DFT results

* RuTi4Zr (C2/m): r²SCAN mean Bader charge (Zr) 0.79 e, mean Bader charge (Ti) 0.48 e, mean Bader charge (Ru) -2.71 e
* CuNb2As (P21/m): r²SCAN mean Bader charge (Nb) 0.97 e, mean Bader charge (Cu) -0.74 e, mean Bader charge (As) -1.20 e
* CsSbO(OH)4 (P-1): r²SCAN mean Bader charge (Cs) 0.90 e, mean Bader charge (Sb) 3.07 e, mean Bader charge (O) -1.29 e, mean Bader charge (H) 0.62 e
* Ga5Au2Ba (C2/m): r²SCAN mean Bader charge (Ba) 1.29 e, mean Bader charge (Au) -1.08 e, mean Bader charge (Ga) 0.17 e
* In3Ag2Ti3 (Immm): r²SCAN mean Bader charge (Ti) 0.94 e, mean Bader charge (Ag) -0.60 e, mean Bader charge (In) -0.54 e
* Ga2CoHf6 (P-62m): r²SCAN mean Bader charge (Hf) 0.90 e, mean Bader charge (Co) -2.18 e, mean Bader charge (Ga) -1.62 e
* AuPtMg6 (R-3m): r²SCAN mean Bader charge (Mg) 1.47 e, mean Bader charge (Pt) -4.78 e, mean Bader charge (Au) -4.05 e
* Zr12IrIn3 (P4/mmm): r²SCAN mean Bader charge (Zr) 0.59 e, mean Bader charge (Ir) -2.71 e, mean Bader charge (In) -1.48 e
* CdNiTh (Cmcm): r²SCAN mean Bader charge (Th) 1.45 e, mean Bader charge (Ni) -1.08 e, mean Bader charge (Cd) -0.36 e
* La6GeAs2S3 (C2/m): r2SCAN+rVV10 mean Bader charge (La) 1.63 e, mean Bader charge (Ge) -1.85 e, mean Bader charge (As) -1.74 e, mean Bader charge (S) -1.48 e
* HfSrGe2O7 (C2): r²SCAN mean Bader charge (Sr) 1.66 e, mean Bader charge (Hf) 2.78 e, mean Bader charge (Ge) 2.49 e, mean Bader charge (O) -1.35 e
* Ir2CoFeTa2Mg2 (P-4m2): r²SCAN mean Bader charge (Mg) 1.60 e, mean Bader charge (Ta) 1.23 e, mean Bader charge (Fe) -0.47 e, mean Bader charge (Co) -0.58 e, mean Bader charge (Ir) -2.30 e